First-principles data

According to LDA, Ru2N [P63/mmc] has a cell volume per atom of 10.6 Å³ per atom.
At the r2SCAN level, K4Mo3O7(O2)4·2H2O [P-1] shows a cell volume per atom of 13.8 Å³ per atom.
According to r2SCAN+rVV10, C13H11NO4 [P-1] has a cell volume per atom of 9.2 Å³ per atom.
At the r2SCAN level, Co2 Ga2 Ge1 [P-3m1] shows a cell volume per atom of 13.3 Å³ per atom.
According to vdW-DF3-opt2, Cs3 Cu8 Sb4 [C2/m] has a cell volume per atom of 26.3 Å³ per atom.
According to HSE06+D3(BJ), As1 Br4 Sb3 Te4 [Cm] has a cell volume per atom of 30.4 Å³ per atom.
According to AM05, Al6 Cu1 Pd1 Sr2 [Amm2] has a cell volume per atom of 20.2 Å³ per atom.
At the r2SCAN level, F1 H3 Zr4 [I-42m] shows a cell volume per atom of 13.9 Å³ per atom.